First-principles data

Compound; Symmetry; Method; Average volume per atom [Å³/atom]
Al5Ta3; Cmmm, orthorhombic; DFT (r2SCAN); 16.2
S2Sb; C2/m, monoclinic; r2SCAN+rVV10; 23.9